Calculated properties

Within r²SCAN+U+rVV10 and HSE06, gamma-ferric oxyhydroxide [Cmc2_1] is found to have an ε∞ of 4.37, a vibrational part of the static dielectric constant of 9.01, a n of 2.09, a birefringence δ of 0.392, an optical reflectivity at photon energies below Eg of 0.124 and an αel of 4.65 Å³ per formula unit. As measured, FeO(OH) (Cmc21) has a refractive index of 2.51 (lepidocrocite, γ, at 589 nm, greatest principal value). As measured, FeO(OH) (goethite, Pnma) has a size of the birefringence of 0.14 (at 589 nm, gamma minus alpha).
Within HSE, rubidium sodium tungsten oxide (Rb3NaW2O8) [P-3m1] is found to have an ε∞ of 2.55, a n of 1.60, a birefringence δ of 0.033, an optical reflectivity at photon energies below Eg of 0.053 and an αel of 21.0 Å³ per formula unit.
Within HSE, strontium tantalum fluoride (SrTaF7) [P2_1/m] is found to have an ε∞ of 2.31, a n of 1.52, a birefringence δ of 0.024, an optical reflectivity at photon energies below Eg of 0.043 and an αel of 8.55 Å³ per formula unit.
Within r²SCAN, thorium zirconium fluoride (ThZr2F12) [C2/m] is found to have an ε∞ of 2.57, a vibrational part of the static dielectric constant of 8.58, a n of 1.60, a birefringence δ of 0.026, an optical reflectivity at photon energies below Eg of 0.054 and an αel of 16.9 Å³ per formula unit.
Within HSE, manganese titanium tungsten oxide (MnTiWO6) [P-31c] is found to have an ε∞ of 5.17, a n of 2.27, a birefringence δ of 0.351, an optical reflectivity at photon energies below Eg of 0.151 and an αel of 14.2 Å³ per formula unit.
Within r²SCAN, double perovskite Ba2ScNbO6 [Fm-3m] is found to have an ε∞ of 4.76, a vibrational part of the static dielectric constant of 43.0, a n of 2.18, a birefringence δ of 0.000, an optical reflectivity at photon energies below Eg of 0.138 and an αel of 18.6 Å³ per formula unit.
Within HSE, GdCrTeO6 [P-31c] is found to have an ε∞ of 3.82, a n of 1.96, a birefringence δ of 0.138, an optical reflectivity at photon energies below Eg of 0.105 and an αel of 13.1 Å³ per formula unit.
Within r²SCAN, YTiTaO6 [Pna21] is found to have an ε∞ of 5.13, a lowest zone-centre optical mode frequency of 64 cm^-1 and a maximum phonon frequency ω_max at Γ (with NAC) of 857 cm^-1.
Within r²SCAN, alpha-dibismuth trimolybdenum dodecaoxide is found to have an ε∞ of 5.06, a vibrational part of the static dielectric constant of 20.2, a n of 2.25, a birefringence δ of 0.151, an optical reflectivity at photon energies below Eg of 0.148 and an αel of 32.9 Å³ per formula unit.
Ba4RhSbO8 [Cmmm] was studied in HSE, where its ε∞ equals 4.29, its n equals 2.07, its birefringence δ equals 0.034, its optical reflectivity at photon energies below Eg equals 0.122 and its αel equals 27.6 Å³ per formula unit.
LaInTeO6 [P-31c] was studied in r²SCAN, where its ε∞ equals 3.68, its vibrational part of the static dielectric constant equals 10.4, its n equals 1.92, its birefringence δ equals 0.075, its optical reflectivity at photon energies below Eg equals 0.099 and its αel equals 14.6 Å³ per formula unit.
Cs(NH3)NH2 [Pnma] was studied in HSE, where its ε∞ equals 2.62, its n equals 1.62, its birefringence δ equals 0.080, its optical reflectivity at photon energies below Eg equals 0.056 and its αel equals 7.94 Å³ per formula unit.
Within HSE, magnesium cadmium zinc oxide (Mg2CdZnO4) [I-42m] is found to have an ε∞ of 3.37, a n of 1.84, a birefringence δ of 0.016, an optical reflectivity at photon energies below Eg of 0.087 and an αel of 10.8 Å³ per formula unit.
AgAsO3 [C2/m] was studied in r²SCAN, where its ε∞ equals 4.39, its vibrational part of the static dielectric constant equals 6.30, its n equals 2.09, its birefringence δ equals 0.090, its optical reflectivity at photon energies below Eg equals 0.125 and its αel equals 7.72 Å³ per formula unit.
calcium silver tin fluoride (CaAg2SnF8) [P2/m] was studied in HSE, where its ε∞ equals 2.37, its n equals 1.54, its birefringence δ equals 0.030, its optical reflectivity at photon energies below Eg equals 0.045 and its αel equals 13.0 Å³ per formula unit.
Within HSE, silver gold oxide (Ag3AuO2) [R-3m] is found to have an ε∞ of 5.85, a n of 2.42, a birefringence δ of 0.097, an optical reflectivity at photon energies below Eg of 0.172 and an αel of 15.7 Å³ per formula unit.
K2Pt(CN)6 [P-31m] was studied in r²SCAN, where its ε∞ equals 2.22, its vibrational part of the static dielectric constant equals 1.10, its n equals 1.49, its birefringence δ equals 0.016, its optical reflectivity at photon energies below Eg equals 0.039 and its αel equals 22.0 Å³ per formula unit. In the lab, K2Pt(CN)6 (phase not stated) shows a refractive index of 1.491 (single crystal, least principal value).
Within r²SCAN and r²SCAN+rVV10, mercury zinc selenide (HgZnSe2) [Cm] is found to have an ε∞ of 9.09, a vibrational part of the static dielectric constant of 6.82, a n of 3.01, a birefringence δ of 0.071, an optical reflectivity at photon energies below Eg of 0.252 and an αel of 17.7 Å³ per formula unit.
Within r²SCAN, scandium aluminum fluoride (ScAlF6) [Fm-3m] (remark: has imaginary modes) is found to have an ε∞ of 2.00, a n of 1.41, a birefringence δ of 0.000, an optical reflectivity at photon energies below Eg of 0.029, an αel of 6.61 Å³ per formula unit and a highest polar LO phonon frequency of 751 cm^-1.
yttrium iron fluoride (YFeF5) [C2/c] was studied in HSE, where its ε∞ equals 2.14, its n equals 1.46, its birefringence δ equals 0.013, its optical reflectivity at photon energies below Eg equals 0.035 and its αel equals 6.91 Å³ per formula unit.
Within HSE, Rb6Si10O23 [Amm2] is found to have an ε∞ of 2.33, a n of 1.53, a birefringence δ of 0.005, an optical reflectivity at photon energies below Eg of 0.043 and an αel of 45.0 Å³ per formula unit.
perovskite NaOsO3 was studied in r²SCAN and HSE06, where its ε∞ equals 9.20, its vibrational part of the static dielectric constant equals 22.5, its n equals 3.03, its birefringence δ equals 0.051, its optical reflectivity at photon energies below Eg equals 0.254 and its αel equals 9.44 Å³ per formula unit.
Within r²SCAN+rVV10 and HSE06, C12H6KN4O2S [P2_1/m] (remark: has imaginary modes) is found to have an ε∞ of 3.11, a vibrational part of the static dielectric constant of 0.96, a n of 1.76, a birefringence δ of 0.397, an optical reflectivity at photon energies below Eg of 0.076 and an αel of 28.0 Å³ per formula unit.
Within r²SCAN and r²SCAN+rVV10, C4H8N2O6U [C2/c] is found to have an ε∞ of 3.16, a vibrational part of the static dielectric constant of 2.79, a n of 1.78, a birefringence δ of 0.344, an optical reflectivity at photon energies below Eg of 0.079 and an αel of 20.4 Å³ per formula unit.